First-principles data

| Crystal | Space group | Theory | Intraband plasma frequency [eV] | rms Fermi velocity ⟨v_F²⟩^(1/2) [×10⁵ m/s] | Interconnect figure of merit ρλ [×10⁻¹⁶ Ω m²] | Lowest plasma frequency ωp [eV] | Maximum plasma frequency [eV] | ρ × λ (best axis) [×10⁻¹⁶ Ω m²] |
|---|---|---|---|---|---|---|---|---|
| monoclinic Pd3 Sb2 Se2 | C2/m, monoclinic | r²SCAN | 3.49 | 5.92 | 25.2 | 2.92 | 3.94 | 20.6 |